First-principles data

[DFT (r2SCAN)] BaYMnS4 (barium yttrium manganese sulfide) (space group P2_1/m), neutral Mn antisite on the Y site, periodic cell with 28 atoms: avg. 1NN radial relaxation around the defect (+ outward, − inward) = -0.058 Å, largest displacement magnitude among host-lattice atoms = 0.721 Å